First-principles data

Task: estimate the PBEsol result for rhombohedral Ba4As2HBr (R-3m) (+3% biaxial strain in (0001), no Poisson relaxation).
Answer: lowest optical phonon frequency at Γ (imaginary shown as negative) 32.42 cm-1